1. Mg2CuFeO3Se (P4/nmm, #129): r²SCAN (remark: another spin order may be lower) total magnetization per formula unit 4.44 μ_B
2. beta-BaZn2As2 (I4/mmm, #139): r²SCAN net magnetic moment 0.00 μB/formula unit
3. dimanganese boride (P6_222, #180): r²SCAN magnetic moment per formula unit 0.00 μB
4. K2Hg3F8 (C2/m, #12): r²SCAN total spin moment 0.00 μB/formula unit
5. EuMg5Ga2 (Immm, #71): PBEsol+SOC (remark: another spin order may be lower) total magnetic moment per formula unit 6.87 μB
6. TiNb3N4 (Pm-3m, #221): r²SCAN total magnetization per formula unit 0.00 μ_B
7. TlBa2SbO6 (C2/m, #12): r²SCAN magnetic moment per formula unit 0.00 μB
8. SrAu4As2 (R-3m, #166): r²SCAN net moment 0.00 μB/formula unit